Computed values

Within r2SCAN+rVV10, CdLi4P2 (R-3m) is found to have an average volume per atom of 19 Å³/atom. Pd3Hf2 (I4/mmm) was studied in r²SCAN, where its formation energy equals -0.8 eV per atom. Within r²SCAN, MnGaH3 (Pm-3m) is found to have a transport spin polarisation P_t of 3 %, a smallest principal plasma frequency of 6.01 eV, a maximum plasma frequency over all directions of 6.01 eV, a ρ_0λ of 11.4 10⁻¹⁶ Ω m², a best-axis ρλ product of 11.4 10⁻¹⁶ Ω m² and a resistivity scaling figure of merit ρ_0 × λ (worst axis) of 11.4 10⁻¹⁶ Ω m². Li2MnTeO6 (P-31c) was studied in GGA-PBE, where its formation energy equals -1.6 eV per atom. La2PbS4 (Pnma) was studied in HSE06 with spin-orbit coupling, where its calculated band-gap energy equals 2.7 eV. Within RPBE, IrRu3 (P-6m2) is found to have a DOS within ~0.2 eV of E_F of 0.821 states/eV per atom and an average Fermi velocity of 5.704 10⁵ m/s. Within r2SCAN+U, FeAg2O4 (Pnma) is found to have an average volume per atom of 13 Å³/atom. Within PBE+D3(BJ), a sheet of W2Mo2S5Se3 (Cm) (1 layer) is found to have a cleavage energy of 0.5 J/m2. FeCoPt (I4mm) was studied in GGA-PBE, where its calculated band-gap energy equals 0.0 eV. CsSb (P41) was studied in HSEsol, where its calculated band-gap energy equals 1.1 eV. As measured, CsSb (P212121) has a band gap of 0.8 eV. Within r²SCAN, CdMg2 (Cmcm) is found to have a mass density of 4.18 g/cm³, an energy relative to competing phases of 16 meV per atom, an E_coh per atom of 1.57 eV per atom and an electronic DOS g(E_F) of 0.30 per eV per atom. Within r²SCAN, RbReF5 (P4/mmm) is found to have a total magnetic moment per atom of 0.0 μ_B/atom. HfSiC2 (R3m) (uniaxially strained by +1% along [0001]) was studied in GGA-PBEsol (remark: doubtful), where its electron effective mass m* equals 0.43 m_e. KCN4 (C2/m) was studied in HSE06+D3, where its total magnetic moment per atom equals 0.0 μ_B/atom. Within HSE, chalcopyrite In0.5Al0.5As is found to have a calculated band-gap energy of 1.6 eV. Within r²SCAN, HgPdBa (P-6m2) is found to have a total magnetic moment per atom of 0.0 μ_B/atom. A sheet of ordered Zr0.5Ti0.5Se1.5Te0.5 (Pm) (1 layer thick) was studied in PBE+D3(BJ), where its cleavage energy equals 0.5 J/m2. Within r²SCAN, InCuRb2H4 (Amm2) is found to have a maximum phonon frequency ω_max at the Gamma point (no NAC) of 1696 cm-1. tetragonal PbTiO3 (P4mm) (at 8 GPa) was studied in HSE, where its calculated E_g^dir equals 2.878 eV. Within r²SCAN, V5Mo7P4 (C2) is found to have a total magnetic moment per atom of 0.0 μ_B/atom. Ti3CdC (Pm-3m) was studied in GGA-PBEsol, where its DOS within ~0.2 eV of E_F equals 0.692 states/eV per atom, its shear modulus (VRH average) equals 109.2 GPa, its VRH-averaged elastic modulus E equals 266.4 GPa, its elastic stiffness constant C11 equals 338.1 GPa, its elastic stiffness constant C12 equals 68.65 GPa and its elastic stiffness constant C44 equals 94.82 GPa. Mo3Ti3Zn4O16 (Pmc2_1) was studied in r2SCANh, where its calculated smallest direct gap equals 2.50 eV and its mass density equals 5.56 g/cm³. Within r²SCAN, KMn2AsS (I4mm) is found to have a total magnetic moment per atom of 0.0 μ_B/atom. Within r2SCAN+rVV10, Y(BH4)Br2 (C2/m) is found to have a mass density of 3.10 g/cm³, an energy relative to competing phases of 37 meV per atom and an E_coh per atom of 3.77 eV per atom.